Ag2Cr3TaS8 in Pm by DFT-r2SCAN => magnetic moment 0.00 μB per formula unit